First-principles data

PtO(SO4) (space group P-1, #2) / r2SCAN+D4 / V/N 12.2 A^3/atom
SrBeO2 (space group R-3c) / DFT (r2SCAN) / r2SCAN electronic dielectric constant 3.07
ThIrSb (space group Pnma, #62) / hybrid DFT (HSE06) / calculated E_gap 0.00 eV
LiCuVO4 (space group Imma) / DFT (r2SCAN) / crystallographic density Dx 4.34 g/cc / energy relative to competing phases 3 meV/atom / cohesion energy 5.10 eV/atom
B2NP (space group Cm) / PBE+D3 / frequency of the lowest Γ-point optical mode (negative values denote imaginary frequencies) 281.1 cm⁻¹
Mg2GeO4 (space group Imma) / DFT (r2SCAN) / net magnetic moment μ 0.00 μB/atom
Hg6O3Br (space group P-1, #2) / r2SCAN+D4 / net magnetic moment μ 0.00 μB/atom
ordered W0.5Mo0.5S2 (space group Cm, #8) / PBE+D3(BJ) / V/N 17.3 A^3/atom
Bi2S3, 2D sheet, parallel-stacked bilayer with S directly above non-interfacial S / PET-OMAD-S+D3(BJ) (machine-learned potential) / interlayer binding energy Eb of the two sheets 0.544 J/m^2
InAlAsP (space group Pmm2), +1% uniaxial strain along [100] / PBE0@PBE / calculated lowest direct band-gap energy E_dir 2.260 eV
CuSnTaS5 (space group P2_1/m, #11) / r2SCAN, averaged at 300 K / direction-averaged hole mass 1.28 m_0
Y2ONF (space group P-3m1) / r2SCAN+rVV10 / crystallographic density Dx 5.46 g/cc / energy relative to competing phases 92 meV/atom / cohesion energy 6.73 eV/atom
MgAuAl (space group Pnma, #62) / DFT (r2SCAN) / formation energy per atom -0.52 eV/atom
InTaO3 (space group R-3) / r2SCAN+U / net magnetic moment μ 0.00 μB/atom
Sr4Cr3O10 (space group I4/mmm) / r2SCAN+U / formation energy per atom -2.70 eV/atom
TlCaI2Br (space group Cmcm, #63) / vdW-DF-cx / crystallographic density Dx 5.34 g/cc / energy relative to competing phases 1 meV/atom
Eu8Cl15F (space group Pm, #6) / r2SCAN+rVV10 / calculated E_gap 1.19 eV
rhombohedral Sb2Se3 / r2SCAN+rVV10 / net magnetic moment μ 0.00 μB/atom
NaAlSi (space group P4/nmm, #129), (001) biaxial strain, ε = +2% / DFT (PBEsol) (remark: doubtful) / product of resistivity and electron mean free path along the c direction 824.3 10⁻¹⁶ Ω m²
BiSb3SeTe5 (space group Cm), sheet, 2 layers / PET-OMat-S+D3(BJ) (machine-learned potential) / energy of cleavage 0.40 J/m^2
CeNi6In3 (space group P6/mmm) / DFT (PBE) / formation energy per atom -0.19 eV/atom
wurtzite MgTe (space group P63mc) / PET-OMAD-S (machine-learned potential) / Tr(κL)/3 at room temperature 8.530 W/m-K / κ_lat ⊥ c at room temperature 8.008 W/m-K / lattice thermal conductivity in the c direction at room temperature 9.575 W/m-K / Tr(κL)/3 at room temperature with zero isotopic mass variance 8.808 W/m-K
Ca2HfPbO6 (space group P4/mmm) / DFT (PBEsol) / calculated lowest direct band-gap energy E_dir 1.625 eV
PbBi6Te10 (space group R-3m, #166) / hybrid DFT (HSE06) / calculated minimum direct energy gap 0.84 eV
K3AuO (space group Pm-3m, #221) / DFT (PBEsol) / Voigt–Reuss–Hill shear modulus 12.67 GPa / Hill-averaged Young's modulus 31.73 GPa / C11 46.77 GPa / C12 8.58 GPa / C44 9.57 GPa
AgAl3Te5 (space group P-4, #81) / r2SCAN+rVV10 / crystallographic density Dx 4.97 g/cc / energy relative to competing phases 101 meV/atom / cohesion energy 3.36 eV/atom
Cs2PdBr6 (space group I4/mmm, #139) / r2SCAN+rVV10 / crystallographic density Dx 4.86 g/cc / cohesion energy 2.78 eV/atom
TiSiC2 (space group R3m, #160) / PET-OMat-S (machine-learned potential) / frequency of the lowest Γ-point optical mode (negative values denote imaginary frequencies) 151.8 cm⁻¹
antifluorite K2O, uniaxial strain ∥ [111]: +1.6%, transverse dimensions constant / DFT (PBEsol) / εs 9.0; vs expt.: unstrained K2O (Fm-3m): static permittivity = 16 (at 450 MHz)
TiV2B6 (space group R-3m, #166) / WC / mean density of states in a window of roughly ±0.4 eV centred on EF 0.345 states/eV per atom
Sr3Fe2O5 (space group Immm), double counting: following, kelvin: 600 / PBEsol+DMFT at 600 K, paramagnetic / calculated energy gap of the paramagnetic state from dynamical mean-field theory 1.5 eV / largest long-lived local moment along one axis in paramagnetic DMFT 3.8 Bohr magnetons / largest unscreened (instantaneous) local moment along one axis within DMFT 3.86 Bohr magnetons
LiScZrTe4 (space group P3m1, #156) / r2SCAN+D4 / energy per unit area required to peel a layer from the bulk 21.0 meV/Å² / exfoliation energy per unit area without the van der Waals term 10.3 meV/Å²